Compound & Symmetry & Theory & Result \\
\hline
GdCr$_{4}$Al$_{8}$ & I4/mmm, No. 139 & r2SCAN meta-GGA & field gradient Vzz (Gd) 9.75 ×10²¹ V/m²; field gradient's asymmetry (Gd) 0.00; quadrupole coupling size (Gd) 299 MHz; highest NQR line (Gd) 150 MHz; field gradient Vzz (Cr) -3.13 ×10²¹ V/m²; field gradient's asymmetry (Cr) 0.33 \\
NZP-type RbTi$_{2}$(PO$_{4}$)$_{3}$ & - & r2SCAN meta-GGA & isotropic shear modulus 62.2 GPa; isotropic Young's modulus 160 GPa; isotropic Poisson's ratio 0.290; elastic constant C11 178 GPa; elastic constant C12 72.7 GPa; elastic constant C13 109 GPa \\
CaPtAs & I4$_{1}$md, No. 109 & r2SCAN meta-GGA & absorption of a small sphere in water (400 to 700 nm) 23 μm²/μm³; absorption of a small sphere in water (700 to 1350 nm) 9.3 μm²/μm³ \\
Ta$_{3}$CrAl$_{2}$C$_{2}$ & P3m1, No. 156 & r2SCAN meta-GGA & volume 13 Å³ per atom \\